DFT results

1. CaMnBr$_{4}$Cl$_{2}$ (C2): r2SCAN+rVV10 (remark: another spin order may be lower) total spin moment 3.00 μB/formula unit